DFT results

crystal, space group, theory, result
triclinic Fe₂₃O₂₅, "P-1, #2", r2SCAN+U, formation energy -1.46 eV/atom
monoclinic NbCoCa₂O₆, "P2₁/m, #11", r2SCAN+U, field gradient Vzz (Co) 15.7 ×10²¹ V/m²; field gradient's asymmetry (Co) 0.03; quadrupole coupling size (Co) 159 MHz; highest NQR line (Co) 34.1 MHz; field gradient Vzz (Nb) 4.99 ×10²¹ V/m²; field gradient's asymmetry (Nb) 0.19